{"formula": "lead cyanamide (PbCN₂)", "sg": "No. 62", "xc": "r2SCAN+rVV10", "net magnetic moment [μB/formula unit]": 0.00}
{"formula": "Ru2Co3Ag3", "sg": "Pmm2", "xc": "r2SCAN meta-GGA", "remark": "another spin order may be lower", "net magnetic moment [μB/formula unit]": 9.20}
{"formula": "MoGaAl", "sg": "No. 153", "xc": "r2SCAN+rVV10", "net magnetic moment [μB/formula unit]": 0.00}
{"formula": "ZrTiZn₄", "sg": "No. 216", "xc": "r2SCAN meta-GGA", "net magnetic moment [μB/formula unit]": 2.5}
{"formula": "YGaTiO₅", "sg": "No. 55", "xc": "r2SCAN meta-GGA", "net magnetic moment [μB/formula unit]": 0.00}
{"formula": "YTc₂Si₂B", "sg": "No. 123", "xc": "r2SCAN meta-GGA", "net magnetic moment [μB/formula unit]": 0.00}
{"formula": "Ag₃SnTe₃", "sg": "No. 148", "xc": "r2SCAN+rVV10", "net magnetic moment [μB/formula unit]": 0.00}
{"formula": "C₆H₇ClCoN₂O₃", "sg": "No. 14", "xc": "r2SCAN+rVV10", "net magnetic moment [μB/formula unit]": 0.00}
{"formula": "tetragonal Nb₄N₃", "xc": "DFT (PBEsol)", "net magnetic moment [μB/formula unit]": 0.00}
{"formula": "Mg₂GaSbN₄", "sg": "No. 7", "xc": "r2SCAN meta-GGA", "net magnetic moment [μB/formula unit]": 0.00}
{"formula": "Rh₂InSb", "sg": "No. 31", "xc": "r2SCAN meta-GGA", "net magnetic moment [μB/formula unit]": 0.00}
{"formula": "kamiokite (Fe₂Mo₃O₈)", "xc": "optB88-vdW", "remark": "in its own antiferromagnetic order", "net magnetic moment [μB/formula unit]": 0.00}
{"formula": "Mg₂Co₃Sn", "sg": "No. 194", "xc": "r2SCAN meta-GGA", "net magnetic moment [μB/formula unit]": 4.61}
{"formula": "La3Co2C3", "sg": "Pm", "xc": "r2SCAN meta-GGA", "net magnetic moment [μB/formula unit]": 0.00}
{"formula": "CoPt₆Sn", "sg": "No. 123", "xc": "WC", "remark": "another spin order may be lower", "net magnetic moment [μB/formula unit]": 3.51}
{"formula": "Cs2Rb2RhO4", "sg": "Cm", "xc": "vdW-DF-cx", "remark": "another spin order may be lower", "net magnetic moment [μB/formula unit]": 3.00}
{"formula": "NbVMn", "sg": "No. 74", "xc": "LDA (VWN)", "net magnetic moment [μB/formula unit]": 0.00}
{"formula": "EuScAl₂O₆", "sg": "No. 26", "xc": "r2SCAN meta-GGA", "net magnetic moment [μB/formula unit]": 6.0}
{"formula": "SrRu₂GeSi", "sg": "No. 43", "xc": "DFT (PBE)", "net magnetic moment [μB/formula unit]": 0.00}
{"formula": "Hf₂CrIr₂CuGa₂", "sg": "No. 115", "xc": "DFT (PBEsol)", "remark": "another spin order may be lower", "net magnetic moment [μB/formula unit]": 1.67}
{"formula": "BeGeP2", "sg": "P-4m2", "xc": "r2SCAN meta-GGA", "net magnetic moment [μB/formula unit]": 0.00}
{"formula": "Ge₃₉TcTe₈Se₃₂", "sg": "No. 1", "xc": "r2SCAN meta-GGA", "net magnetic moment [μB/formula unit]": 0.00}
{"formula": "LiPuF₆", "sg": "No. 148", "xc": "r2SCAN meta-GGA", "net magnetic moment [μB/formula unit]": 3.00}
{"formula": "Ni₆PdPt", "sg": "No. 123", "xc": "r2SCAN meta-GGA", "net magnetic moment [μB/formula unit]": 5.45}
{"formula": "Mg4CoNi", "sg": "C222", "xc": "DFT (PBEsol)", "remark": "another spin order may be lower", "net magnetic moment [μB/formula unit]": 0.76}
{"formula": "CrMn2Ni", "sg": "P4/mmm", "xc": "r2SCAN meta-GGA", "net magnetic moment [μB/formula unit]": 5.4}
{"formula": "Ba₈Hf₆O₁₉(O₂)", "sg": "No. 5", "xc": "r2SCAN meta-GGA", "net magnetic moment [μB/formula unit]": 0.00}
{"formula": "La2Ir", "sg": "R-3m", "xc": "r2SCAN meta-GGA", "remark": "the magnetic order is undecided", "net magnetic moment [μB/formula unit]": 0.4}
{"formula": "Ti₃Mo₄C₇", "sg": "No. 160", "xc": "r2SCAN meta-GGA", "net magnetic moment [μB/formula unit]": 0.00}
{"formula": "Nb₄CP₃", "sg": "No. 194", "xc": "DFT (PBEsol)", "net magnetic moment [μB/formula unit]": 0.00}
{"formula": "TlSmW₂O₈", "sg": "No. 15", "xc": "r2SCAN+rVV10", "remark": "4f moments left out", "net magnetic moment [μB/formula unit]": 0.00}
{"formula": "YAuTl", "sg": "No. 189", "xc": "r2SCAN meta-GGA", "net magnetic moment [μB/formula unit]": 0.00}